{"compound": "Sn4PtPd3", "space_group": "Pm", "method": "DFT-PBEsol", "unit-cell volume [Å³]": 152.3, "number of formula units Z": 1}
{"compound": "HfZrSi2O8", "space_group": "Pm", "method": "CHGNet 0.3.0+D3(BJ) (machine-learned potential)", "unit cell volume [Å³]": 130.0, "number of formula units Z": 1, "volume per atom [Å³]": 10.83}
{"compound": "CaCuO2", "space_group": "P4/mmm", "method": "WC", "unit-cell volume (Z = 1) [Å³]": 46.51, "volume per atom [Å³]": 11.63}
{"compound": "ScRbOSe", "space_group": "Pmm2", "method": "DFT-PBEsol", "unit cell volume (4 atoms) [Å³]": 104.6}
{"compound": "Ti4In2N3", "space_group": "R-3m", "method": "DFT-r2SCAN", "conventional cell volume (hexagonal axes, Z = 3) [Å³]": 355.3}
{"compound": "Zr2La2O7 pyrochlore", "method": "r2SCAN0", "conventional cell volume (Z = 8) [Å³]": 1250, "volume per atom [Å³]": 14.20}
{"compound": "NbWTi2C4", "space_group": "P4mm", "method": "OFR2", "unit-cell volume (Z = 1) [Å³]": 83.40}
{"compound": "TiZnO3", "space_group": "C2/m", "method": "r2SCAN+D3(BJ)", "cell volume V [Å³]": 222.6, "number of atoms in the cell": 20}
{"compound": "Al6Fe5", "space_group": "Immm", "method": "EAM (force field)", "volume of the unit cell [Å³]": 322.9, "number of atoms in the cell": 22}
{"compound": "TbBa4SbO8", "space_group": "Cmmm", "method": "DFT-r2SCAN", "volume of the conventional unit cell [Å³]": 480.8, "number of atoms in the cell": 28}
{"compound": "MgPd5Ag4", "space_group": "P4/mmm", "method": "DFT-PBEsol", "unit cell volume [Å³]": 155.6, "number of formula units Z": 1, "volume per atom [Å³]": 15.56}
{"compound": "Sc2O3", "space_group": "R-3", "method": "rigid-ion Morse (force field)", "volume of the conventional unit cell (hexagonal axes) [Å³]": 371.1, "number of formula units Z": 6}